Computed values

We ran DFT-r2SCAN on LuZnPO (R-3m) (evaluated at temperature T = 600 K) and found that its κ_L is 3.0 W m-1 K-1, its isotope-pure lattice thermal conductivity (LTC) is 3.0 W m-1 K-1, its polycrystalline lattice thermal conductivity (100 nm grain size) is 2.3 W m-1 K-1, its thermal diffusivity α (lattice only) is 1.2 mm²/s, its ρc_v is 2.54 MJ/(m³ K) and its heat-capacity-weighted anharmonic phonon linewidth as a percentage of frequency is 4.5.
When interstitial Cu in TlHCO2 (Pnna) (in the growth that favours it most) is calculated with r2SCAN with HSE06 band edges (remark: further charges may be stable), the E_form (E_F at midgap) is 1.52 eV.
We ran DFT-HSE06 on NdBrF2 (R-3m) (remark: 4f levels left out) and found that its calculated E_g is 6.2 eV.
When GeSiTe glass (atomic ratio Ge:Si:Te = 10:11:79) is calculated with DFT-HSE06 (remark: a learned potential made the glass), the calculated band gap E_g excluding band-tail states is 1.347 eV.
When elpasolite-type Cs2KAgF6 is calculated with DFT-r2SCAN, the electron effective mass for density of states calculations is 25 mₑ, the conduction-band effective DOS at room temperature is 3.1e+21 per cm³, the separation between the lowest conduction band and the next one of the same spin is 0.00 eV, the valence-band density-of-states effective mass is 36 mₑ, the VB effective density of states at room temperature is 5.3e+21 per cm³ and the spacing between the uppermost valence band and the next one of like spin is 0.00 eV.
When magnesium nickel oxide (MgNi4O8) (R-3m) (evaluated at temperature T = 300 K) is calculated with r2SCAN+U, the median phonon MFP for thermal transport is 100 nm, the v_median of heat-carrying phonons is 4.3 km/s and the τ_median of heat-conducting phonons is 20 ps.
When intermetallic Nb3V3Fe2 (Fmmm) (Fmmm ordering, 50% unlike pairs) is calculated with SCAN+rVV10 (remark: doubtful: it includes the strain energy of another functional's geometry), the energy difference ΔE with respect to the Fmmm arrangement having 75% dissimilar-atom pairs is -25.7 meV per atom.
We ran DFT-r2SCAN on intermetallic Ti3WIr2 (P4/mmm) and found that its calculated E_g is 0.0 eV.
When intermetallic MgAg4Zn4 (I4/mmm) is calculated with DFT-r2SCAN, the energy width ΔE of the hyperbolic window is 0.00 eV and the average interband contribution to Im(ε) in the 800–2500 nm range is 23.
When C7H4N4S (P21/c) is calculated with r2SCAN+rVV10, the electron mass parallel to the b-axis is 3.8 mₑ, the electron effective mass at 7° from the normal to the ab plane is 4.6 mₑ and the m_e* (7° from [100]) is 29 mₑ.
When ZrAgZnIn (Pmmm) is calculated with DFT-r2SCAN, the bulk modulus K is 100 GPa.
When intermetallic MgPt4Ni2Pd2 (Imm2) is calculated with DFT-HSE06 (remark: doubtful), the formation enthalpy is -0.4 eV per atom.
We ran DFT-r2SCAN on manganese hafnium sulfide (Mn2HfS4) (P4122) and found that its VB effective density of states at room temperature is 1.6e+19 per cm³, its spacing between the uppermost valence band and the next one of like spin is 0.00 eV and its depth of the opposite-spin valence-band top below the VBM is 0.42 eV.
When magnesium manganese selenide (Mg6MnSe8) (Fm-3m) is calculated with DFT-r2SCAN, the Mg root mean square displacement (1D RMSD) at 0 K is 0.061 Å, the Mn root mean square displacement (1D RMSD) at 0 K is 0.043 Å and the Se root mean square displacement (1D RMSD) at 0 K is 0.042 Å.
We ran r2SCAN with HSE06 band edges on a V(Si) center in titanium platinum tin silicide (Ti2Pt2SnSi) (Pm) (Wyckoff site 1a, (x, y, z) = (0.25, 0, 0.24), atomic chemical potentials minimizing the defect formation energy) (remark: further charges may be stable) and found that its E_form at the VBM (q = +1) is 2.73 eV, its E_form at the VBM (q = 0) is 3.10 eV, its E_form at the VBM (q = -1) is 3.76 eV, its E_form at the VBM (q = -2) is 4.61 eV, its E_form at the VBM (q = -3) is 5.62 eV and its E_form at the VBM (q = -4) is 6.86 eV.
We ran perturbation theory (r2SCAN) on silver cadmium aluminum telluride (AgCdAlTe3) (Cm) and found that its ε_∞ (AMSET input) is 7.7.
We ran DFT-r2SCAN on Nb5Ga2Al15 (Cmmm) and found that its magnetic moment per atom is 0.0 μB/atom.
When manganese tin chloride (Mn2SnCl6) (P-31m) is calculated with r2SCAN+U+rVV10, the magnitude of the Mn spin magnetic moment with spin-orbit coupling is 4.49 μB.
We ran DFT-HSE06 on calcium magnesium copper arsenide (Ca3Mg2Cu2As4) (P-3m1) and found that its calculated E_g^dir is 1.476 eV and its median of the energy distribution of optical transitions is 4.171 eV.
When intermetallic Rh4Ir4Pt (I4/mmm) is calculated with DFT-r2SCAN, the resistivity × MFP, worst axis is 5.11 ×10⁻¹⁶ Ω m².
When the (1 0 0) face of strontium palladium oxide (SrPd3O4) (Pm-3n) (half a plane of SrPd2 termination above PdO4) is calculated with DFT-r2SCAN, the mean of the two principal surface stresses (tension positive) is 1.4 N/m.
We ran r2SCAN+U on rubidium calcium neptunium oxide (Rb3CaNp2O9) (P3m1) and found that its E_hull is 58 meV per atom and its theoretical density is 6.28 g/cc.
We ran DFT-r2SCAN on a neutral Va(Cu) center (next to 4 Al, 2 Cu and 2 V) in intermetallic VCu5Al2 (Pmmm) (vs. pure elements, 32 atoms/cell) and found that its defect formation enthalpy ΔH_f is 0.9 eV.
When a neutral V(O) center in kyawthuite (BiSbO4) (oxygen-rich environment) is calculated with DFT-r2SCAN, the defect formation enthalpy ΔH_f is 3.6 eV.
We ran r2SCAN+rVV10 on lithium promethium samarium telluride (Li3PmSm2Te6) (C2/m) and found that its electron effective mass for density of states calculations is 1.0 mₑ, its conduction-band effective DOS at room temperature is 2.6e+19 per cm³, its energy separation between the two lowest conduction bands is 0.39 eV, its m_h is 0.53 mₑ, its valence-band density-of-states effective mass is 1.0 mₑ and its VB effective density of states at room temperature is 2.7e+19 per cm³.
When C10H13NO3 (P-1) is calculated with r2SCAN with spin–orbit coupling, the valence-band spin splitting Δ_v is 0.00 meV, the valence-band spin-splitting coefficient α is 0.00 eV Å, the energy separation of the spin-split conduction bands is 0.00 meV and the linear spin-splitting coefficient of the conduction band is 0.00 eV Å.
We ran r2SCAN with HSE06 band edges on K on Ba's site in BaGeSi3O9 (P-6c2) (remark: further charges may be stable) and found that its spectral width of the emission at room temperature (e⁻ capture, initial q = 0) is 0.81 eV.
We ran DFT-r2SCAN on uranium cobalt sulfide (U2CoS5) (C2/c) (+4.5% biaxial strain in (001), no Poisson relaxation) and found that its electronic DOS in a window of about ±0.4 eV centered on the Fermi energy is 0.521 states/eV per atom, its spin polarization ratio near the Fermi energy is 87.34 % and its largest local magnetic moment (spin contribution) is 1.967 μB.
We ran HSEsol on monoclinic TlGaSe2 and found that its calculated lowest direct bandgap is 1.87 eV.
When intermetallic Nb3Co3Ir2 (Pmmm) is calculated with DFT-r2SCAN, the Nb–Co nearest-neighbor distance is 2.58 Å and the Co–Ir nearest-neighbor distance is 2.62 Å.
We ran DFT-HSE06 on magnesium lead zinc telluride (MgPbZn4Te6) (P3m1) and found that its formation enthalpy is -0.6 eV per atom.
When HfZrSeS5 (Pm) is calculated with r2SCAN+rVV10 and r2SCAN (remark: signs depend on the cell's orientation), the piezoelectric constant e31 is 0.03 C/m2, the piezoelectric constant e32 is 0.01 C/m2, the piezoelectric constant e33 is 0.07 C/m2 and the piezoelectric constant e35 is 0.00 C/m2.